At the r²SCAN level, cubic SnInNb6 [Pm-3, cubic] shows a 450 nm reflectance of 55 %, a 550 nm reflectance of 55 %, a 633 nm reflectance of 60 % and a 650 nm reflectance of 60 %.
According to r²SCAN, tetragonal ordered In0.75Ga0.25 [P4/mmm, tetragonal] has a 450 nm reflectance of 90 %, a 550 nm reflectance of 90 %, a 633 nm reflectance of 89 % and a 650 nm reflectance of 89 %.
According to r²SCAN, cubic Ag5Y [F-43m, cubic] has a 450 nm reflectance of 52 %, a 550 nm reflectance of 62 %, a 633 nm reflectance of 67 % and a 650 nm reflectance of 66 %.
According to r²SCAN, tetragonal Cu2ThGe2 [I4/mmm, tetragonal] has a 450 nm reflectance of 54 %, a 550 nm reflectance of 54 %, a 633 nm reflectance of 51 % and a 650 nm reflectance of 51 %.